First-principles data

Compound & Space group & Theory & Result \\
\hline
half-Heusler PdSbSc & - & PBEsol+SOC & cell volume (12 atoms) 249.3 Å³ \\
Ga2SeTe & R3m, No. 160 & revPBE+D3(BJ) & cell volume (hexagonal axes) 329.8 Å³; number of formula units Z 3 \\
orthorhombic ZnSnN2 & Pna21 & r²SCAN+SOC & cell volume 215.4 Å³; number of formula units Z 4 \\
La3O12Sc4Y & Im-3m, No. 229 & PET-OMat-S (machine-learned potential) & cell volume (Z = 2) 536.1 Å³ \\